## Na12Hg [Im-3]
Eliashberg theory (on r2SCAN's linear response, with PBEsol's spin-orbit correction) results
Sommerfeld coefficient γ (r2SCAN, SOC-corrected where applicable): 17.85 mJ/(mol K²)
T_c (anisotropic Eliashberg, r2SCAN, any SOC correction included): 0.0 K
electron-phonon mass enhancement parameter λ: 0.30
T_c (iso. Eliashberg, r2SCAN, incl. any SOC correction): 0.0 K
λ⟨ω²⟩ (r2SCAN, with any SOC correction): 28 meV²
ω_log: 5.93 meV

## TiNb2Cu [P4/nmm], spin-orbit: if heavy
r2SCAN with the coupling to phonons results
Sommerfeld coefficient γ (r2SCAN, SOC-corrected where applicable): 26.75 mJ/(mol K²)

## Sc2ZnS [Cmcm]
r2SCAN with the coupling to phonons results
Sommerfeld coefficient γ (r2SCAN, SOC-corrected where applicable): 8.40 mJ/(mol K²)

## VMo7 [P4/mmm]
r2SCAN with the coupling to phonons results
Sommerfeld coefficient γ (r2SCAN, SOC-corrected where applicable): 12.67 mJ/(mol K²)